Computed values

Compound, Theory, Field gradient Vzz (O) [×10²¹ V/m²], Field gradient's asymmetry (O), Quadrupole coupling size (O) [MHz], Highest NQR line (O) [MHz]
LiNbO3-type zinc tin trioxide, DFT (r2SCAN), 6.51, 0.93, 4.03, 1.08